{"compound": "D03 copper(I) antimonide", "method": "DFT (r2SCAN)", "unit cell volume [Å³]": 234.9, "number of atoms in the cell": 16}